At the DFT-r2SCAN level, Al4Ge2NiY(11-20) (R-3m) (slab thickness = 8.1 Å) shows a work function of 4.26 eV.
According to DFT-r2SCAN, B35 CoSn(0001) (terminated by 2 Sn, with Co3Sn beneath) has a work function of 4.45 eV.